At the r2SCAN meta-GGA level, Ba₆PdAg₂Au (P2₁/c) shows a NN Ba–Pd separation of 3.12 Å, a NN Ba–Au separation of 3.22 Å and a NN Ba–Ag separation of 3.45 Å.
At the r2SCAN meta-GGA level, Ba₂SrPbPt₂O₆ (Cm) (biaxially strained by +1.6% in the (010) plane) shows an E_strain of 4.746 meV per atom and an avg. in-plane stress (+ = tension) of 2.737 GPa.
At the DD-r²SCANH with spin-orbit coupling level, BaZrGe3O9 (P-6c2) shows an excess of the smallest direct bandgap over the fundamental bandgap at the DD-r2SCANH level of 0.10 eV.
According to r2SCAN meta-GGA, Ni₅AlP₂ (Immm) has an elastic constant C44 of 77.8 GPa, an elastic constant C55 of 31.3 GPa and an elastic constant C66 of 92.3 GPa.
According to r2SCAN meta-GGA, AlTi₂N₃ (P-3m1) has a V/N of 9 Å³/atom.
According to r2SCAN meta-GGA, half-Heusler TaPtGa has an ε(0) of 24.
At the r²SCAN+rVV10 level, the (100) face of zincblende zinc telluride (terminated by half a plane of Zn over Te) shows a calculated surface band gap of 1.83 eV.
At the r²SCAN+rVV10 level, C₁₂H₁₂CdCl₂N₂O₂ (P-1) shows an electric field gradient (EFG) Vzz at nitrogen nuclei of -4.92 ×10²¹ V/m², an EFG asymmetry parameter η at the N site of 0.88, a N quadrupolar coupling magnitude of 2.43 MHz, a maximum nitrogen nuclear quadrupole resonance (NQR) frequency of 2.36 MHz, an electric field gradient (EFG) Vzz at cadmium nuclei of 2.64 ×10²¹ V/m² and an EFG asymmetry parameter η at the Cd site of 0.75.
According to r2SCAN meta-GGA, Ba₆Pd₃Ag (P2₁/m) has a V/N of 39 Å³/atom.
According to r2SCAN meta-GGA, HfZr₃Si₄ (Pm) has a Hf 5d partial density of states at the Fermi level per eV per Hf atom of 0.32, a Zr 4d partial density of states at the Fermi level per eV per Zr atom of 0.34 and a Si 3p partial density of states at the Fermi level per eV per Si atom of 0.061.
As measured, Tl3AsSe3 (R3m) has a band gap of 1.3 eV. According to DFT-LDA, Tl3AsSe3 (R3m) has a calculated band gap Eg of 0.1 eV.
At the r²SCAN+rVV10 with HSE06 band edges level, P-6m2 NbN(10-10) on Pnma YAlO3(100) (remark: this method failed a lab check: a barrier's change between two metals on one substrate) shows an electron injection barrier of 4.07 eV and a hole injection barrier of 3.28 eV.